{"compound": "tetragonal LiAgSO₄", "space_group": "No. 82", "method": "DFT (PBEsol)", "cell volume per atom [Å³ per atom]": 13.8}
{"compound": "orthorhombic HfZrGe₂O₈", "space_group": "No. 65", "method": "r2SCAN meta-GGA", "formation energy from the elements [eV per atom]": -2.68}
{"compound": "orthorhombic Rb₅OIBr₂", "space_group": "No. 71", "method": "r2SCAN+rVV10 shifted to the HSE06 gap", "refractive index along the a axis at 589 nm": 1.68, "refractive index for 589 nm light polarised parallel to the b-axis": 1.69, "refractive index along the c axis at 589 nm": 1.68}
{"compound": "tetragonal Pb₅C₄Ge", "space_group": "No. 119", "method": "PET-OMat-S (machine-learned potential)", "lowest optical phonon frequency at Γ (imaginary shown as negative) [cm-1]": 34.14}
{"compound": "KFeO3", "space_group": "R3", "method": "mBJ", "largest local magnetic moment (spin contribution) [Bohr magnetons]": 2.314}
{"compound": "cubic LiGaCr₄O₈", "space_group": "No. 216", "method": "r2SCAN+U shifted to the HSE06 gap", "long-wavelength refractive index": 2.04, "high-frequency dielectric constant": 4.15, "589 nm refractive index": 2.08, "Abbe value": 33, "lowest photon energy with direct absorption coefficient α_dir ≥ 1 μm⁻¹ [eV]": 4.74, "theoretical energy difference ΔE (absorption onset minus band gap) [eV]": 0.33}
{"compound": "hexagonal ZrTi₆Sb₆(10-11) surface", "space_group": "No. 191", "system": "4.3 Å film", "method": "DFT (PBEsol)", "surface energy γ [J m⁻²]": 1.23}
{"compound": "Sn₀.₇Ta₀.₃O₂.₁₅/GaN stack", "method": "r2SCAN with hybrid band edges", "remark": "a learned potential made the glass", "VBO (barrier for holes from GaN into Sn₀.₇Ta₀.₃O₂.₁₅) [eV]": 1.304}
{"compound": "triclinic C₁₇H₁₂Cl₂N₂O₂Pb", "space_group": "No. 2", "method": "r2SCAN+rVV10", "shortest H–C bond length [angstrom]": 1.08, "shortest C–O bond length [angstrom]": 1.26, "shortest N–C bond length [angstrom]": 1.34, "first-neighbor distance r(C–C) [angstrom]": 1.38, "shortest C–Cl bond length [angstrom]": 1.74, "shortest H–Cl bond length [angstrom]": 2.43}
{"compound": "orthorhombic Fe₃Ni", "space_group": "No. 65", "method": "r2SCAN meta-GGA", "formation energy from the elements [eV per atom]": -0.03}
{"compound": "KTiBr3", "space_group": "P1", "method": "HSE06 hybrid DFT", "theoretical lowest direct bandgap [eV]": 2.59}
{"compound": "orthorhombic Mg₂MnAl₃", "space_group": "No. 63", "method": "r2SCAN meta-GGA", "abs(C_Q) for Mn [MHz]": 23.3, "highest-frequency Mn NQR line [MHz]": 6.96}
{"compound": "triclinic Li₂CuW₂O₈", "space_group": "No. 2", "method": "r2SCAN meta-GGA", "magnetic moment per atom [μB per atom]": 0.00}
{"compound": "tetragonal cobalt digermanide (CoGe₂)", "space_group": "No. 140", "method": "r2SCAN meta-GGA", "remark": "the magnetic order is undecided", "magnetic moment per atom [μB per atom]": 0.00}
{"compound": "tetragonal Cu₂Au₂Sn", "space_group": "No. 127", "method": "r2SCAN meta-GGA", "formation energy from the elements [eV per atom]": 0.01}
{"compound": "LaMgPd2In4", "space_group": "Amm2", "method": "r2SCAN meta-GGA", "worst-axis ρ_0λ [×10⁻¹⁶ Ω m²]": 23.9}
{"compound": "orthorhombic Zn₅Al", "space_group": "No. 65", "method": "r2SCAN meta-GGA", "spectral reflectance R(λ) at 450 nm [%]": 74, "spectral reflectance R(λ) at 550 nm [%]": 83, "spectral reflectance R(λ) at 633 nm [%]": 95, "spectral reflectance R(λ) at 650 nm [%]": 96}
{"compound": "Ca3Pd2", "space_group": "P4/mbm", "method": "DFT (PBEsol)", "formation energy from the elements [eV per atom]": -0.56}
{"compound": "monoclinic Ca₃Ge₂P₄(100) surface", "space_group": "No. 14", "system": "terminated by Ca (out of CaGe), with half a layer of P, Ge, 2 Ca, Ge (out of CaGe) and P beneath", "method": "r2SCAN meta-GGA", "change in distance of the outermost Ca atoms from the slab midplane on relaxation [angstrom]": -0.54}
{"compound": "monoclinic In₂Ga₂AsSbP₂", "space_group": "No. 6", "system": "at 2 GPa", "method": "HISS", "theoretical minimum direct energy gap [eV]": 1.162}
{"compound": "Mg2NiCu", "space_group": "Fm-3m", "method": "r2SCAN meta-GGA", "Fermi-level DOS projected onto Ni 3d orbitals (per eV per Ni atom)": 0.57, "Fermi-level DOS projected onto Cu 3d orbitals (per eV per Cu atom)": 0.068}
{"compound": "Cu3PO4", "space_group": "P-3m1", "method": "HSE06+D3(BJ)", "theoretical minimum direct energy gap [eV]": 2.409}
{"compound": "CuSnSb", "space_group": "F-43m", "method": "r2SCAN meta-GGA", "shortest Cu–Sb bond length [angstrom]": 2.82, "shortest Cu–Sn bond length [angstrom]": 2.82}
{"compound": "GdSi₂/Si(110) Schottky junction, with Al segregated at the interface", "method": "r2SCAN with HSE06 band edges", "remark": "this method failed its lab check; 4f levels left out", "φ_Bn [eV]": 0.59, "φ_Bp [eV]": 0.52}